Calculated properties

With r²SCAN, we obtain for TiCr2 (Fd-3m) (at 300 K) a median mean free path of heat carriers of 100 nm, a median heat-carrier speed of 3.6 km/s and a median phonon lifetime (heat-carrying modes) of 26 ps.